Within r²SCAN+U, monoclinic MnLiKO$_{2}$ (C2/m, #12) is found to have a Li quadrupolar coupling constant C$_{Q}$ (absolute value) of 0.091 MHz, a highest nuclear quadrupole resonance frequency of lithium of 0.051 MHz, an EFG V$_{zz}$ (Mn) of 6.54 ×10²¹ V/m², a Mn-site field-gradient asymmetry parameter of 0.01, a Mn quadrupolar coupling constant C$_{Q}$ (absolute value) of 52.2 MHz and a highest nuclear quadrupole resonance frequency of manganese of 15.7 MHz.
Li6Pt2Cu (R-3m) was studied in DFT-r2SCAN, where its Cu quadrupolar coupling constant C$_{Q}$ (absolute value) equals 38.8 MHz and its highest nuclear quadrupole resonance frequency of copper equals 19.4 MHz.